DFT results

Ge$_{3}$PbC$_{6}$ [R3m, #160]
functional: rev-vdW-DF2
unit-cell volume (hexagonal axes, 30 atoms): 362.9 Å³

Pt$_{3}$C [P6$_{3}$22, #182]
functional: rSCAN
unit-cell volume (8 atoms): 108.0 Å³

WC-type molybdenum phosphide
functional: LDA
unit-cell volume (2 atoms): 27.94 Å³

Zn2CrGe2 [Imm2]
functional: BLYP
remark: doubtful: it relaxed to a cell whose proportions differ from the given one's by over 8%
unit-cell volume (Z = 2): 198.0 Å³